DFT results

| Formula | Space group | Functional | Electron-phonon coupling λ with 0.1 holes per atom in r2SCAN | Logarithmic mean energy of the phonons that couple with 0.1 holes per atom in r2SCAN [meV] | Superconducting temperature by anisotropic theory with 0.1 holes per atom in r2SCAN [K] | Superconducting temperature with 0.1 holes per atom in r2SCAN [K] |
|---|---|---|---|---|---|---|
| AgHg2InTe4 | I-42m, tetragonal | DFT (r2SCAN) | 0.26 | 4.9 | 0.0 | 0.0 |
| Sr3AsP2 | P-62m, hexagonal | DFT (r2SCAN) | 0.28 | 13.3 | 0.0 | 0.0 |